Calculated properties

crystal & symmetry & case & theory & remark & result \\
\hline
CuMgZnF6 & P42nm & (101) surface, ending in F over Cu, F and F and, on the other side, ending in F over Zn, F and F & DFT (r2SCAN) & - & mean surface energy 0.64 J/m²; empty surface states below conduction bottom 0.19 eV; mean tensile surface stress averaged over directions -0.2 N/m \\
monoclinic Nb$_2$V$_5$Mo$_5$ & No. 12 & - & DFT (r2SCAN) & - & net magnetic moment 0.1 μB per atom \\
mixed-valence perovskite AuBr$_{3}$Cs & - & - & r2SCAN+rVV10 & - & bulk over shear modulus 2.21; longitudinal sound speed 2.34 km/s; transverse sound speed 1.24 km/s; mean sound speed 1.39 km/s; Debye temperature 129 K; minimum lattice thermal conductivity 0.26 W/(m K) \\
monoclinic Y$_6$PSe$_3$S$_2$ & No. 12 & - & DFT (r2SCAN) & - & interband ε2 (3 eV) 2.2; interband ε2 (5 eV) 6.8 \\
SrCa4CdSe6 & C2/m & - & DFT (r2SCAN) & - & computed band gap 2.5 eV \\
monoclinic Mg$_8$Pd$_2$In & No. 12 & - & DFT (r2SCAN) & - & resistivity times mean free path along worst axis 17.7 ×10⁻¹⁶ Ω m² \\
monoclinic Na$_2$Y$_2$PaS$_6$ & No. 12 & - & r2SCAN+rVV10 & - & electrons per atom (filled shells, Y 4d) 1.7; electrons per atom (filled shells, Pa 6d) 2.4; electrons per atom (filled shells, Pa 5f) 1.8; band centre from the valence band top (filled shells, Pa 5f) -1.36 eV; electrons per atom (filled shells, S 3p) 4.7; band centre from the valence band top (filled shells, S 3p) -3.61 eV \\
C9H14N2O2 & P-1 & - & r2SCAN+rVV10 & - & electrons per atom (filled shells, N 2p) 3.9; band centre from the valence band top (filled shells, N 2p) -4.97 eV \\
rhombohedral TaV$_2$Mo$_2$ & No. 166 & - & DFT (r2SCAN) & - & plasma frequency 5.10 eV; rms Fermi velocity 4.31 ×10⁵ m/s; resistivity times mean free path 9.23 ×10⁻¹⁶ Ω m²; lowest plasma frequency 5.04 eV; highest plasma frequency 5.22 eV; resistivity times mean free path along best axis 9.00 ×10⁻¹⁶ Ω m² \\
monoclinic Sr$_3$WO$_6$ & No. 15 & - & r2SCAN+U & - & formation energy -3.0 eV per atom \\
monoclinic Ba$_3$WO$_6$ & No. 14 & - & hybrid DFT (HSE06) & - & computed band gap 4.3 eV \\
orthorhombic KSCN & No. 57 & - & DFT (r2SCAN) & - & field gradient Vzz (K) -0.55 ×10²¹ V/m²; field gradient's asymmetry (K) 0.37; quadrupole coupling size (K) 0.797 MHz; highest NQR line (K) 0.408 MHz; field gradient Vzz (C) -3.63 ×10²¹ V/m²; field gradient's asymmetry (C) 0.00 \\
triclinic Bi$_3$MgZn$_2$O$_8$ & No. 2 & - & DFT (r2SCAN) & - & density 7.42 g/cm³; energy above competing phases 78 meV/atom; cohesive energy 3.96 eV/atom; states at Fermi level 0.20 per eV per atom \\
Mn2(SO4)3 & P21/c & - & r2SCAN+U & - & mean Bader charge (Mn) 1.99 e; mean Bader charge (S) 4.12 e; mean Bader charge (O) -1.36 e \\
wulfenite (PbMoO$_4$) & No. 88 & electrons as charge carriers & r2SCAN + spin-orbit coupling & - & Seebeck coefficient at 300 K (doping 1e+18 per cm³) -661 μV/K; Seebeck coefficient at 300 K (doping 1e+19 per cm³) -463 μV/K; Seebeck coefficient at 300 K (doping 1e+20 per cm³) -265 μV/K; Seebeck coefficient at 300 K (doping 1e+21 per cm³) -80 μV/K \\
Sb4TeSe5 & R3m & (0001) surface & r2SCAN+rVV10 & - & surface energy 0.2 J/m² \\
AgCuIn2S4 & I-42m & Ho on Ag's site & hybrid DFT (HSE06) & further charges may be stable; 4f levels left out & transition level above valence band (+2/+1) 1.02 eV; transition level below conduction band (+2/+1) 0.06 eV; transition level above valence band (+1/0) 1.07 eV; transition level below conduction band (+1/0) 0.01 eV \\
SrScSi4N7 & P63mc & (10-11) surface, ending in N over SrN (out of SrSiN) and Si and, on the other side, ending in Si (out of SrSiN) over 3 N & DFT (r2SCAN) & - & mean surface energy 2.40 J/m²; mean tensile surface stress averaged over directions 0.3 N/m \\
monoclinic ordered Sr$_{0.5}$Ca$_{0.5}$SnTeS & No. 10 & - & DFT (r2SCAN) & doubtful & mean electronic relative permittivity 9.041; long-wavelength refractive index (mean over directions) 3.007 \\
SrLaGaS4 & P21/m & - & r2SCAN+rVV10 & - & quadrupole coupling size (La) 54.4 MHz; highest NQR line (La) 10.7 MHz; field gradient Vzz (Ga) -1.82 ×10²¹ V/m²; field gradient's asymmetry (Ga) 0.13; quadrupole coupling size (Ga) 7.51 MHz; highest NQR line (Ga) 3.77 MHz \\
tetragonal Ir$_4$Zn$_2$GaGe & No. 123 & - & DFT (r2SCAN) & - & elastic constant (C11) 379 GPa; elastic constant (C12) 182 GPa; elastic constant (C13) 181 GPa; elastic constant (C33) 373 GPa; elastic constant (C44) 94.2 GPa; elastic constant (C66) 97.8 GPa \\
SrAg2CoF8 & P1 & - & r2SCAN+U & - & energy above hull 26 meV/atom; density 5.18 g/cm³ \\
RhAsP & P21/c & - & DFT (r2SCAN) & - & field gradient Vzz (P) 4.11 ×10²¹ V/m²; field gradient's asymmetry (P) 0.87 \\
monoclinic YVSbO$_6$ & No. 9 & - & r2SCAN+U & - & Curie temperature 10 K; mean field temperature 15 K; Curie Weiss temperature 15 K; magnon bandwidth 14 meV; spin wave stiffness 30 meV Å²; exchange stiffness 0.11 pJ/m \\